Computed values

Calculations on Y<sub>2</sub>NbPt<sub>3</sub>Si<sub>4</sub> (space group P-4m2, tetragonal) with DFT (r2SCAN) yield a ΔE<sub>hull</sub> of 65 meV per atom, a cohesive energy of 6.08 eV per atom, a density of states at the Fermi energy of 0.33 per eV per atom, an unrenormalized Sommerfeld coefficient γ<sub>0</sub> of 7.9 mJ/(mol K²), a mass density of 9.08 g/cm^3 and a spin-orbit-corrected formation energy per atom of -1.035 eV per atom.

With PBEsol+DMFT, we obtain for MnB<sub>4</sub> (space group Pnnm, orthorhombic) (-1.5% [001] uniaxial strain) an electronic heat capacity coefficient of 8.090 mJ/(mol K²).